Computed values

r2SCAN+rVV10 with HSE06 band edges run on Fm-3m Al(110) on Pnma NdScO3(100) (remark: this method failed a lab check: a barrier's change between two metals on one substrate; 4f levels left out) finished: electron barrier = 2.08 eV, hole barrier = 4.04 eV
DFT-r2SCAN run on RbOH (Cmc21) (remark: signs depend on the cell's orientation) finished: second-harmonic coefficient (d33) = -0.94 pm/V, second-harmonic coefficient (d32) = -0.68 pm/V, second-harmonic coefficient (d31) = -0.13 pm/V
r2SCAN and HSE06 run on KNp(SO4)2 (P-1) finished: static dielectric constant = 8.6
DFT-r2SCAN run on La2Fe2Si2B (C2/m) finished: log moment slope with log volume = 2.83, hydrostatic bulk modulus = 68.4 GPa
r2SCAN+rVV10 run on Rb2AuBi (Cmcm) finished: shear modulus = 6 GPa, Young's modulus = 16 GPa
DFT-r2SCAN run on La6Mg2CoN (I4/m) finished: interband ε2 (3 eV) = 8.8, interband ε2 (5 eV) = 4.6
DFT-r2SCAN run on LiEuB3S6 (Cc) finished: electrons per atom (filled shells, Eu 5d) = 1.2, electrons per atom (filled shells, Eu 4f) = 6.9, band centre from the valence band top (filled shells, Eu 4f) = -0.07 eV, electrons per atom (filled shells, B 2p) = 2.3, electrons per atom (filled shells, S 3p) = 4.4, band centre from the valence band top (filled shells, S 3p) = -4.57 eV
r2SCAN+rVV10 with HSE06 band edges run on cubic CaF2(111) on an orthorhombic Cu2MgSiSe4(010) substrate finished: valence offset (film less substrate) = -4.54 eV, conduction offset (film less substrate) = 2.84 eV
r2SCAN, from the optical spectrum run on Ti4TaN4 (I4/m) finished: plasma energy of the free electrons = 3.45 eV
DFT-r2SCAN run on La2PtGa (P2_1/m) finished: states at the Fermi level = 0.78 per eV per atom
r2SCAN with HSE06 band edges run on Ru3Nb–ZrO2 interface (remark: a learned potential made the glass; doubtful) finished: hole barrier = 3.587 eV
r2SCAN+rVV10 run on C3H2F3N (P212121) finished: electron density of states mass = 5.9 m_e, effective density of conduction states at 300 K = 3.6e+20 per cm³, distance to the next conduction band = 0.00 eV, hole mass = 18 m_e, hole density of states mass = 19 m_e, effective density of valence states at 300 K = 2.1e+21 per cm³
DFT-r2SCAN run on Pr2Co14Al3 (R-3m) finished: density = 7.67 g/cm³
SCAN run on ZrPd2Si2 (I4/mmm), neutral N interstitial, 25-atom cell, from the pure elements (remark: doubtful: it includes the strain energy of another functional's geometry) finished: formation energy = 0.21 eV
DFT-r2SCAN run on Ti8Ge2C3N3 (P-3m1) finished: states at the Fermi level = 0.31 per eV per atom
r2SCAN shifted to the HSE06 gap run on Pb3(AsO4)2 (P2_1/c) finished: refractive index at 589 nm (along b) = 2.09, refractive index at 589 nm (at 28° from a) = 2.11, refractive index at 589 nm (at 53° from c) = 2.14 [measured: refractive index 2.14 (at 589 nm)]
DFT-PBEsol run on ZnAl2Te4 (Fd-3m) finished: lowest optical phonon at the zone centre (negative if imaginary) = 55.48 cm⁻¹, mean lattice thermal conductivity at 300 K = 5.191 W/(m K), mean lattice thermal conductivity at 300 K with a single isotope of each element = 5.281 W/(m K)
DFT-HSE06 run on ScPdCuSn (F-43m) finished: calculated band gap = 0.00 eV
r2SCAN+rVV10 run on NH4Sn(SO4)F (P2_1/c) finished: hole mass (at 2° from [101]) = 3.4 m_e, hole mass (at 29° from the normal to the bc plane) = 9.7 m_e, hole mass (along b) = 31 m_e
DFT-r2SCAN run on YCrPaO6 (P312) finished: nearest neighbours (Cr–O) = 1.94 Å, nearest neighbours (Pa–O) = 2.20 Å, nearest neighbours (Y–O) = 2.23 Å
r2SCAN+U+rVV10 run on LaMoO3 (Pnma) finished: calculated least direct gap = 2.95 eV, calculated band gap with spin-orbit coupling = 2.93 eV
DFT-r2SCAN run on Cs2AgPdF6 (Fm-3m) finished: field gradient Vzz (Cs) = 0.00 ×10²¹ V/m², field gradient Vzz (Ag) = 0.00 ×10²¹ V/m², field gradient Vzz (Pd) = 0.00 ×10²¹ V/m², field gradient Vzz (F) = 16.3 ×10²¹ V/m², field gradient's asymmetry (F) = 0.00
r2SCAN+rVV10 run on chalcopyrite LiGaTe2 (I-42d) finished: rms displacement along one axis at 298 K (Li) = 0.168 Å, rms displacement along one axis at 298 K (Ga) = 0.127 Å, rms displacement along one axis at 298 K (Te) = 0.129 Å
r2SCAN+rVV10 shifted to the HSE06 gap run on C7H8IN (P2_12_12_1) finished: refractive index at long wavelengths = 1.84, electronic permittivity = 3.38, refractive index at 589 nm = 1.89, birefringence at long wavelengths = 0.109, birefringence at 589 nm = 0.125, Abbe number = 21